Simulation summary

We ran r²SCAN+rVV10 on a (21-30)-oriented surface of CaIn2P2 in P6_3/mmc, #194 and found that its surface energy σ is 0.99 J m⁻².

When Ba4Sb2SiS11 in Cmc2_1, #36 is calculated with r²SCAN+rVV10, the computed minimum direct band gap with spin-orbit coupling is 1.79 eV.

When SrMgMn(PO4)2 in P-1, #2 is calculated with HSE06, the computed E_gap is 5.24 eV.

When Nd2(XeF2)5(AsF6)6 in C2/m, #12 is calculated with r²SCAN+rVV10 (remark: 4f levels left out), the computed minimum vertical gap between the valence and conduction bands is 3.55 eV, the computed E_g (with SOC) is 3.41 eV and the computed minimum direct band gap with spin-orbit coupling is 3.41 eV.

We ran r²SCAN+rVV10 with HSE06 band edges on P212121 KAs(010) on P-3m1 MgBr2(0001), fit 2 and found that its valence band discontinuity ΔE_v (positive if higher in KAs) is 5.42 eV and its conduction band discontinuity ΔE_c (positive if higher in KAs) is 1.31 eV.

We ran PBEsol on a (11-20)-oriented surface of Ti4InGeC2 in P-6m2, #187 (7.7 Å film) and found that its average DOS within approximately ±0.2 eV of the Fermi level is 0.619 states/eV per atom.

When CsNaHfSe3 in Cmcm is calculated with r²SCAN+rVV10, the electron effective mass is 0.56 m_0.

When ordered Rb0.5Li0.5TbS2 in Cmcm, #63 is calculated with r2SCAN, the average volume per atom is 24.1 Å³/atom.